Simulation summary

Formula  Space group  Theory  Calculated band gap [eV]
Ba6ClI2N3  P-3m1, No. 164  DFT-HSE06  1.91
NaMgSb  P4/nmm  DFT-HSE06  1.60
Cu3P8Zr6  P-6m2, No. 187  DFT-r2SCAN  0.00
CuGe2La2Pt  P-6m2, No. 187  DFT-PBEsol  0.00